{"compound": "rhombohedral KLaSe2", "space_group": "R-3m", "method": "DFT (r2SCAN)", "bulk modulus [GPa]": 35}
{"compound": "orthorhombic BrClCs6O2", "space_group": "Cmmm", "system": "with the lattice vectors of Rb6O2ClBr", "method": "MACE-MPA-0 (machine-learned potential)", "bulk modulus [GPa]": 32}